1. BeO₂H₂ (space group Aea2): r²SCAN+rVV10 volume of the unit cell 130.8 Å³, number of atoms in the cell 20
2. YLiTl₂I₆ (space group Fm-3m): SevenNet-0 (machine-learned potential) volume of the unit cell 1652 Å³, number of atoms in the cell 40
3. ordered PbS₀.₂Te₀.₈ (space group Imm2): DFT-PBEsol volume of the unit cell 645.0 Å³, number of atoms in the cell 20
4. FeSc₆Se₂ (space group P-62m): mBEEF volume of the unit cell 177.4 Å³, number of atoms in the cell 9
5. LiTaO3 (space group Amm2): DFT-PBE volume of the unit cell (10 atoms) 125.8 Å³
6. Ga₄Cu₄NiPd (space group P4mm): PW91 volume of the unit cell (Z = 1) 137.0 Å³, volume per atom 13.70 Å³
7. AlOF (space group Pnma): r²SCAN+rVV10 volume of the unit cell (Z = 12) 365.4 Å³, volume per atom 10.15 Å³
8. TlSe-type In₀.₅Ga₀.₅Te (space group I4/mcm): r²SCAN+rVV10 volume of the unit cell (16 atoms) 477.0 Å³
9. Zn₂Co₂Ge (space group P-3m1): optB88-vdW volume of the unit cell (5 atoms) 68.63 Å³
10. Hf9Re4As (space group P63/mmc): DFT (r2SCAN) volume of the unit cell (Z = 2) 551.3 Å³, volume per atom 19.69 Å³
11. AlIn2GaN4 (space group Cm): DFT (LDA) volume of the unit cell 205.7 Å³, number of atoms in the cell 16
12. La3Mg2Ga (space group P-3m1): PET-MAD-S 1.6 (machine-learned potential) volume of the unit cell (6 atoms) 177.4 Å³, volume per atom 29.57 Å³
13. TiVZrHf₂N₅ (space group Imm2): DFT-PBEsol volume of the unit cell 212.2 Å³, number of atoms in the cell 20
14. LiMg2Pd (space group Fm-3m): DFT-PBE volume of the unit cell 273.5 Å³, number of atoms in the cell 16, volume per atom 17.09 Å³
15. Si₅Ge₃ (space group P-43m): DFT-PBEsol volume of the unit cell 167.5 Å³, number of formula units Z 1, volume per atom 20.94 Å³
16. CdN₂F₂ (space group C2/m): r²SCAN+D3(BJ) volume of the unit cell 158.5 Å³, number of atoms in the cell 10